r²SCAN run on CeIrAl4Ge2 (P4/mmm) finished: cell volume V = 148.5 Å³, number of formula units Z = 1
PBE run on GaAlNSb (P3m1) finished: volume of the conventional unit cell = 78.39 Å³, number of formula units Z = 1
PBE run on Tm3AuO (Pm-3m) finished: volume of the unit cell (Z = 1) = 99.00 Å³
r²SCAN run on VMoB (Pnma) finished: unit cell volume (Z = 4) = 134.5 Å³
vdW-DF2 run on MgSc3Ru2 (P4/mmm) finished: unit cell volume (6 atoms) = 118.6 Å³
PBEsol run on TaAu3Al2 (P4/mmm) finished: unit cell volume (6 atoms) = 97.32 Å³
HISS run on HfAl3C2N2 (C2/m) finished: unit cell volume = 161.1 Å³, number of atoms in the cell = 16, volume per atom = 10.07 Å³
PET-OMat-S (machine-learned potential) run on V2Al (Cmcm) finished: conventional cell volume = 168.6 Å³, number of formula units Z = 4, volume per atom = 14.05 Å³
r²SCAN run on orthorhombic iron disilicide finished: unit cell volume = 585.6 Å³, number of atoms in the cell = 48, volume per atom = 12.20 Å³
r²SCAN run on TiV4W (F-43m) finished: unit-cell volume = 344.0 Å³, number of atoms in the cell = 24, volume per atom = 14.33 Å³
r²SCAN run on Ta2NbGe2 (P4/mbm) finished: unit cell volume (10 atoms) = 165.8 Å³
r²SCAN+U+rVV10 run on Sn3VO5 (P2_1/c) finished: volume of the conventional unit cell (Z = 8) = 1158 Å³
LDA run on WReS2Se2 (P-6m2) finished: unit-cell volume = 109.9 Å³, number of atoms in the cell = 6
PBE run on TiNbO4 (I-4m2) finished: unit cell volume = 150.4 Å³, number of atoms in the cell = 12
MACE-MPA-0 (machine-learned potential) run on HfTiN2 (P4/nmm) finished: unit-cell volume = 86.29 Å³, number of atoms in the cell = 8
r²SCAN run on Sr (strontium) (Im-3m) finished: volume of the conventional unit cell (2 atoms) = 111.7 Å³
TM run on VRu2Ga (Fm-3m) finished: cell volume V = 213.3 Å³, number of atoms in the cell = 16, volume per atom = 13.33 Å³
PBEsol run on Sc4Pb3Ge (Cm) finished: unit cell volume = 368.6 Å³, number of formula units Z = 2
CHGNet 0.3.0+D3(BJ) (machine-learned potential) run on half-Heusler ScAuSn (F-43m) finished: cell volume (Z = 4) = 264.3 Å³, volume per atom = 22.03 Å³
r²SCAN run on Ge2HfO4 (P4_2/mbc) finished: unit-cell volume = 436.0 Å³, number of formula units Z = 4
PBEsol run on In2BiO5 (C2/c) finished: conventional cell volume = 453.2 Å³, number of atoms in the cell = 32
r²SCAN run on TaNb12Pd3 (Pmmm) finished: unit cell volume = 281.6 Å³, number of atoms in the cell = 16, volume per atom = 17.60 Å³
r²SCAN+rVV10 run on Ba2AuAs (R3m) finished: unit cell volume (hexagonal axes, 12 atoms) = 446.3 Å³, volume per atom = 37.19 Å³
MACE-MPA-0 (machine-learned potential) run on half-Heusler DyNiSb finished: conventional cell volume = 257.6 Å³, number of atoms in the cell = 12, volume per atom = 21.46 Å³
PET-OMat-S (machine-learned potential) run on MnVC2 (P-6m2) finished: unit cell volume = 33.93 Å³, number of atoms in the cell = 4, volume per atom = 8.483 Å³
PBE run on HfSnSi2O8 (P1) finished: volume of the conventional unit cell (12 atoms) = 233.3 Å³, volume per atom = 19.44 Å³
r²SCAN run on Mg3Co2Al7 (C2/c) finished: volume of the conventional unit cell (Z = 4) = 803.0 Å³
r²SCAN+U run on Co2As2O5 (P-1) finished: unit cell volume = 484.9 Å³, number of formula units Z = 4
SevenNet-0 (machine-learned potential) run on SrCu2 (P6/mmm) finished: unit cell volume = 67.24 Å³, number of atoms in the cell = 3, volume per atom = 22.41 Å³
SevenNet-0+D3(BJ) (machine-learned potential) run on MgZrO3 (magnesium zirconate) (I4/mcm) finished: volume of the conventional unit cell (20 atoms) = 254.1 Å³
GFN1-xTB (tight binding) run on Sn4SiGe3 (R3m) finished: unit cell volume (hexagonal axes) = 677.1 Å³, number of formula units Z = 3
r²SCAN run on ordered Cs0.5Rb0.5CO (Cmcm) finished: volume of the conventional unit cell = 483.5 Å³, number of atoms in the cell = 24